* FePt6Cd (space group P4/mmm): DFT-PBEsol N(E) within ~0.2 eV of EF 0.773 states/eV per atom, spin polarization near the Fermi level -3.22 %, highest spin moment of any atom 3.176 μB, orbital moment m_orb of the most strongly magnetic element 0.037 μB
* Cu₃Ni₂Ba (space group P6/mmm, hexagonal): PET-OMat-S (machine-learned potential) bulk modulus B0 87 GPa
* OsNa₃O₅ (space group P3₁21, trigonal): DFT (r2SCAN) number of electrons in occupied 5d states per Os atom 4.8, centroid of the occupied Os 5d PDOS (E_VBM = 0) -6.72 eV, number of electrons in occupied 2p states per O atom 4.9, centroid of the occupied O 2p PDOS (E_VBM = 0) -3.86 eV
* AlHo₂ (space group Pnma, orthorhombic): DFT (r2SCAN) imaginary dielectric function ε2 (interband only) at 3 eV 13, imaginary dielectric function ε2 (interband only) at 5 eV 5.2
* PaLaK₂S₄ (space group P2/m, monoclinic): r²SCAN+rVV10 atomic volume 27.4 Å^3/atom
* Ga₄Ni₄Ca₃ (space group I-43m, cubic): DFT (r2SCAN) intensity reflection coefficient at 450 nm 48 %, intensity reflection coefficient at 550 nm 50 %, intensity reflection coefficient at 633 nm 51 %, intensity reflection coefficient at 650 nm 50 %
* Zn₉Mg₂Y (space group R-3m, rhombohedral): DFT (r2SCAN) unscreened free-electron (Drude) plasma energy 4.82 eV, minimum unscreened ħω_p over polarizations 4.52 eV, lowest plasmon energy ħω_pl 12.37 eV, quasi-static Q_LSPR (−ε1/ε2) at 633 nm 0.20, opaque-surface solar absorptance α_sol 32 %, T_vis of a 10 nm film 12 %
* Na4ZnAs2 (space group R-3m): r²SCAN+rVV10 atomic volume 26.3 Å^3/atom